First-principles data

When Co2Ni2GeSi (P4mm) (on the lattice of Pt2Ni2GeSi) is calculated with PBEsol, the density of states within about 0.2 eV of the Fermi level is 1.361 states/eV per atom, the spin polarisation near the Fermi level is -71.41 %, the shear modulus (Hill average) is 39.11 GPa, the Young's modulus (Hill average) is 103.5 GPa, the elastic constant C11 is 125.4 GPa and the elastic constant C12 is 80.33 GPa.
When AgMn4O8 (I4/m) is calculated with r2SCAN+U, the volume is 10.6 Å³/atom.
We ran r²SCAN on HfPd2Cu (P4/mmm) and found that its states at the Fermi level per eV per atom of its element (Hf 5d) is 0.43, its states at the Fermi level per eV per atom of its element (Pd 4d) is 0.10 and its states at the Fermi level per eV per atom of its element (Cu 3d) is 0.040.
When hexagonal Cd(0001) with an orthorhombic HfGe2(010) overlayer is calculated with r2SCAN+rVV10, the work of separation is 1.63 J/m², the shortest distance across is 2.87 Å and the contact potential is 0.07 eV.
When the (21-1) face of K2CdO(O2) (Cc) is calculated with r2SCAN+rVV10 (remark: may be polar), the surface energy is 0.60 J/m2.
When C7H9N2O4P (P-1) is calculated with r2SCAN+rVV10, the energy above hull is 194 meV/atom, the cohesive energy is 4.90 eV/atom and the density is 1.65 g/cm³.
When K2DyBiS4 (P2/m) is calculated with r2SCAN+rVV10 (remark: 4f levels left out), the energy above hull is 1 meV/atom, the density is 4.60 g/cm³ and the formation energy with spin-orbit coupling is -1.541 eV/atom.
When Zr5TaC6 (C2/m) is calculated with r²SCAN, the elastic constant (C11) is 498 GPa, the elastic constant (C12) is 120 GPa, the elastic constant (C13) is 126 GPa, the elastic constant (C22) is 499 GPa, the elastic constant (C23) is 127 GPa and the elastic constant (C33) is 493 GPa.
When Sr6In2O (Fm-3m) is calculated with r²SCAN, the unscreened plasma energy of free electrons is 2.44 eV, the lowest plasmon is 7.97 eV, the plasmonic quality −ε1/ε2 at 633 nm is 0.01, the sunlight absorbed by an opaque piece is 54 %, the daylight through a 10 nm film is 39 % and the mean interband ε2 from 800 to 2500 nm is 11.
We ran r2SCAN+rVV10 on Y8GeAs3Te4 (R-3m) and found that its shear modulus is 47.3 GPa, its Young's modulus is 117 GPa, its Poisson ratio is 0.23, its density is 5.88 g/cm³, its hydrostatic bulk modulus is 73.2 GPa and its universal anisotropy index is 0.88.
In experiments on WS2 (3R, R3m) at ambient pressure, the optical gap is 2.07 eV. When 3R-WS2 (R3m) (at 2 GPa) is calculated with GFN1-xTB (tight binding), the calculated band gap is 1.69 eV.
We ran r2SCAN shifted to the HSE06 gap on Cs2AgPdO4 (Amm2) and found that its refractive index at 589 nm (along a) is 0.72, its refractive index at 589 nm (along b) is 1.62 and its refractive index at 589 nm (along c) is 2.20.
When YTi2Si4 (Immm) is calculated with r²SCAN, the volume is 16.5 Å³/atom.
When Rb2HgZnF6 (Fm-3m) is calculated with PET-MAD-S 1.6 (machine-learned potential), the lowest optical phonon at the zone centre (negative if imaginary) is 49.62 cm⁻¹.
When CaAg2Se2 (P-3m1) (on the lattice of SrAg2Se2) is calculated with r²SCAN, the lowest optical phonon at the zone centre (negative if imaginary) is 50.92 cm⁻¹.
When Rb11La8Ta12O47(OH) (P1) is calculated with HSE06, the calculated band gap is 5.93 eV.
We ran r²SCAN on Mn8Ga4CN3 (P-3m1) and found that its elastic constant (C11) is 171 GPa, its elastic constant (C12) is 57.8 GPa, its elastic constant (C13) is 43.0 GPa, its elastic constant (C33) is 211 GPa, its elastic constant (C44) is 82.6 GPa and its elastic constant (C14) is 0.1 GPa.
We ran r²SCAN on PbFCl-type NdSF (at 600 K) and found that its cubic forces at classical thermal displacements percent of harmonic is 21, its four phonon percent of heat carrying phonons scattering is 9 and its tunnelling percent of conductivity is 8.
We ran r²SCAN on TaMoIr2 (P4/mmm) and found that its field gradient's asymmetry (Ta) is 0.00 and its field gradient's asymmetry (Mo) is 0.00.
When Ho7Au2Te2 (C2/m) is calculated with r²SCAN, the net moment without 4f moments is 1.02 μB per formula unit, the magnetisation without 4f moments is 0.040 T and the spin polarisation at Fermi level percent without 4f moments is 8.
We ran r²SCAN on La8AuAl2 (C2/m) and found that its mean Bader basin volume (La) is 30.2 Å³, its mean Bader basin volume (Au) is 36.1 Å³ and its mean Bader basin volume (Al) is 35.4 Å³.
When the point defect Vac_{Al} in theta-Al2O3 (site 4i at 0.09 0 0.3) is calculated with r2SCAN with HSE06 band edges, the zero phonon line (electron capture at charge -2) is 3.75 eV, the relaxation energy (electron capture at charge -2) is 1.35 eV, the mean phonon energy (electron capture at charge -2) is 77 meV, the lower bound on the Huang Rhys factor (electron capture at charge -2) is 17.4, the classical barrier to nonradiative capture (electron capture at charge -2) is 1.07 eV and the emission peak if radiative (electron capture at charge -2) is 2.40 eV.
When ottemannite Sn2S3 (Pnma) is calculated with r²SCAN, the cohesive energy is 3.57 eV per atom.
We ran r²SCAN on Na2TlSbF6 (R3) and found that its distance to the next valence band is 0.54 eV.